DFT results

## Cs₂Na₃InTe₄ (C222, orthorhombic)
PBE results
unit cell volume: 810.8 Å³
number of atoms in the cell: 20
volume per atom: 40.54 Å³

## Fe₂F₇ (Imma, orthorhombic)
PBE+U results
unit cell volume: 571.7 Å³
number of formula units Z: 4

## BaAu₂SnS₄ (Pban, orthorhombic)
r2SCAN results
cell volume V (Z = 2): 437.9 Å³
volume per atom: 27.37 Å³

## CdSnF₄ (Pc, monoclinic)
r2SCAN+rVV10 results
cell volume (24 atoms): 343.4 Å³

## Sr₂BiNbO₆ (R3̄, rhombohedral)
r2SCAN results
conventional cell volume (hexagonal axes, Z = 3): 444.4 Å³

## TiMoS4 (Cm)
r2SCAN+D3(BJ) results
unit cell volume (12 atoms): 219.6 Å³

## HfO₂ (P4₂/m, tetragonal)
r2SCAN results
cell volume V: 353.3 Å³
number of formula units Z: 6

## NaMn3AlO8 (R-3m)
HSE06 results
unit cell volume (hexagonal axes): 404.8 Å³
number of atoms in the cell: 39

## Mg(BF₄)₂ (C2/m, monoclinic)
r2SCAN+rVV10 results
unit cell volume: 242.2 Å³
number of atoms in the cell: 22

## Ti₃O₅ (C2/m, monoclinic)
r2SCAN results
conventional cell volume (32 atoms): 346.9 Å³

## tetragonal WO₃ (P4/nmm, tetragonal)
PET-OMAD-S (machine-learned potential) results
unit cell volume: 111.3 Å³
number of formula units Z: 2

## LiIn3Mn4Sn4 (I4mm)
HSE12s results
unit cell volume (24 atoms): 566.8 Å³